First-principles data

crystal & space group & method & bulk over shear modulus & longitudinal sound speed [km/s] & transverse sound speed [km/s] & mean sound speed [km/s] & Debye temperature [K] & minimum lattice thermal conductivity [W/(m K)] \\
\hline
Sr$_3$FeRuO$_7$ & I4mm & r2SCAN+U & 1.80 & 6.24 & 3.53 & 3.92 & 495 & 1.3 \\